Simulation summary

## tetragonal YScV₂O₈ (I4̄m2)
r²SCAN results
magnetic moment: 0.00 μB per formula unit

## MnTiO3 (R3c)
r2SCAN+U results
magnetic moment: 0.00 μB per formula unit

## monoclinic Bi₂HgO₄ (C2/m)
r2SCAN+rVV10 results
magnetic moment: 0.00 μB per formula unit

## cubic MnCoPtAl (F4̄3m)
LDA results
magnetic moment: 4.97 μB per formula unit

## monoclinic BaCu₂GeSe₂S₂ (C2)
r²SCAN results
magnetic moment: 0.00 μB per formula unit

## CuGa2AsTe2 (I-4m2)
r²SCAN results
magnetic moment: 0.00 μB per formula unit

## L12 Fe₃Au
GGA-PBE results
magnetic moment: 8.26 μB per formula unit

## cubic NpO₂ (neptunium(IV) oxide) (Fm3̄m)
GGA-PBEsol results
magnetic moment: 3.0 μB per formula unit